Simulation summary

DFT-r2SCAN gives lithium chloride (LiCl) (No. 194) a volume of the conventional unit cell (Z = 2) of 66.72 Å³.
r2SCAN+U gives tetragonal spinel manganese(II,III) oxide a volume of the conventional unit cell of 316.7 Å³, a number of atoms in the cell of 28 and a volume per atom of 11.31 Å³.